compound  symmetry  functional  result
V$_{8}$Nb$_{3}$Hf  P3m1  r2SCAN  ⟨V$_{Bader}$⟩(Hf) 15.2 Å³; ⟨V$_{Bader}$⟩(Nb) 17.6 Å³; ⟨V$_{Bader}$⟩(V) 14.4 Å³
Rb5Rh2O6  C2/c  r2SCAN  ⟨V$_{Bader}$⟩(Rb) 26.7 Å³; ⟨V$_{Bader}$⟩(Rh) 18.5 Å³; ⟨V$_{Bader}$⟩(O) 16.7 Å³
Sc$_{4}$YSi$_{4}$  P2$_{1}$2$_{1}$2$_{1}$  r2SCAN  ⟨V$_{Bader}$⟩(Y) 16.3 Å³; ⟨V$_{Bader}$⟩(Sc) 12.0 Å³; ⟨V$_{Bader}$⟩(Si) 28.3 Å³
CsCo2PuBr8  R-3  r²SCAN+U  ⟨V$_{Bader}$⟩(Cs) 42.3 Å³; ⟨V$_{Bader}$⟩(Co) 14.2 Å³; ⟨V$_{Bader}$⟩(Pu) 21.7 Å³; ⟨V$_{Bader}$⟩(Br) 39.9 Å³
VNiIr2  P4/mmm  r2SCAN  ⟨V$_{Bader}$⟩(V) 8.5 Å³; ⟨V$_{Bader}$⟩(Ni) 10.2 Å³; ⟨V$_{Bader}$⟩(Ir) 16.5 Å³
LaAg2Zn  Fm-3m  r2SCAN  ⟨V$_{Bader}$⟩(La) 21.4 Å³; ⟨V$_{Bader}$⟩(Ag) 23.7 Å³; ⟨V$_{Bader}$⟩(Zn) 19.5 Å³
Mo$_{6}$W$_{3}$Nb  P2$_{1}$/m  r2SCAN  ⟨V$_{Bader}$⟩(Nb) 14.3 Å³; ⟨V$_{Bader}$⟩(W) 16.8 Å³; ⟨V$_{Bader}$⟩(Mo) 15.8 Å³
Tl2AmP2S7  C2/m  r²SCAN+rVV10  ⟨V$_{Bader}$⟩(Tl) 31.4 Å³; ⟨V$_{Bader}$⟩(Am) 20.2 Å³; ⟨V$_{Bader}$⟩(P) 9.8 Å³; ⟨V$_{Bader}$⟩(S) 27.7 Å³
ZnPt$_{2}$Mg$_{2}$Si  Ibam  r2SCAN  ⟨V$_{Bader}$⟩(Mg) 6.5 Å³; ⟨V$_{Bader}$⟩(Pt) 32.3 Å³; ⟨V$_{Bader}$⟩(Zn) 13.0 Å³; ⟨V$_{Bader}$⟩(Si) 9.6 Å³
Zn$_{2}$Pd$_{2}$Ca  I4/mmm  r2SCAN  ⟨V$_{Bader}$⟩(Ca) 14.2 Å³; ⟨V$_{Bader}$⟩(Pd) 21.7 Å³; ⟨V$_{Bader}$⟩(Zn) 16.9 Å³
OsBrCl$_{3}$  P2$_{1}$/c  r²SCAN+rVV10  ⟨V$_{Bader}$⟩(Os) 14.3 Å³; ⟨V$_{Bader}$⟩(Br) 34.0 Å³; ⟨V$_{Bader}$⟩(Cl) 25.6 Å³
C$_{11}$H$_{9}$BrO$_{4}$  P2$_{1}$  r²SCAN+rVV10  ⟨V$_{Bader}$⟩(C) 9.0 Å³; ⟨V$_{Bader}$⟩(H) 6.1 Å³; ⟨V$_{Bader}$⟩(O) 15.4 Å³; ⟨V$_{Bader}$⟩(Br) 30.7 Å³
AgPd$_{5}$Mg$_{4}$  P4/mmm  r2SCAN  ⟨V$_{Bader}$⟩(Mg) 5.5 Å³; ⟨V$_{Bader}$⟩(Pd) 23.8 Å³; ⟨V$_{Bader}$⟩(Ag) 16.6 Å³
Al$_{4}$Nb$_{3}$Ti  Pmn2$_{1}$  r2SCAN  ⟨V$_{Bader}$⟩(Ti) 12.0 Å³; ⟨V$_{Bader}$⟩(Nb) 19.6 Å³; ⟨V$_{Bader}$⟩(Al) 15.4 Å³
Rb4CoH6  Im-3m  r2SCAN  ⟨V$_{Bader}$⟩(Rb) 41.4 Å³; ⟨V$_{Bader}$⟩(Co) 11.7 Å³; ⟨V$_{Bader}$⟩(H) 14.6 Å³
Zn$_{3}$CuIr  C2/m  r2SCAN  ⟨V$_{Bader}$⟩(Ir) 19.1 Å³; ⟨V$_{Bader}$⟩(Cu) 12.7 Å³; ⟨V$_{Bader}$⟩(Zn) 11.6 Å³
PdNi$_{5}$Br$_{12}$  C2/m  r²SCAN+U+rVV10  ⟨V$_{Bader}$⟩(Ni) 11.1 Å³; ⟨V$_{Bader}$⟩(Pd) 16.2 Å³; ⟨V$_{Bader}$⟩(Br) 30.0 Å³
CuMg$_{2}$  Fddd  r2SCAN  ⟨V$_{Bader}$⟩(Mg) 8.7 Å³; ⟨V$_{Bader}$⟩(Cu) 35.8 Å³
SnCeBa$_{2}$S$_{6}$  P2$_{1}$/c  r²SCAN+rVV10  ⟨V$_{Bader}$⟩(Ba) 27.0 Å³; ⟨V$_{Bader}$⟩(Ce) 18.1 Å³; ⟨V$_{Bader}$⟩(Sn) 14.2 Å³; ⟨V$_{Bader}$⟩(S) 29.7 Å³
AgSc$_{5}$  Cm  r2SCAN  ⟨V$_{Bader}$⟩(Sc) 19.9 Å³; ⟨V$_{Bader}$⟩(Ag) 33.5 Å³
VNiIrGa  I-4m2  r2SCAN  ⟨V$_{Bader}$⟩(V) 9.3 Å³; ⟨V$_{Bader}$⟩(Ni) 11.7 Å³; ⟨V$_{Bader}$⟩(Ir) 19.3 Å³; ⟨V$_{Bader}$⟩(Ga) 11.4 Å³
ZnCsBP$_{2}$O$_{8}$  P$\bar{1}$  r2SCAN  ⟨V$_{Bader}$⟩(Cs) 37.9 Å³; ⟨V$_{Bader}$⟩(Zn) 10.7 Å³; ⟨V$_{Bader}$⟩(B) 1.1 Å³; ⟨V$_{Bader}$⟩(P) 2.8 Å³; ⟨V$_{Bader}$⟩(O) 16.3 Å³
Be$_{2}$CsCl$_{5}$  C2  r²SCAN+rVV10  ⟨V$_{Bader}$⟩(Cs) 36.4 Å³; ⟨V$_{Bader}$⟩(Be) 1.8 Å³; ⟨V$_{Bader}$⟩(Cl) 30.9 Å³
AuCuPd  I4mm  r2SCAN  ⟨V$_{Bader}$⟩(Pd) 15.5 Å³; ⟨V$_{Bader}$⟩(Cu) 10.8 Å³; ⟨V$_{Bader}$⟩(Au) 17.5 Å³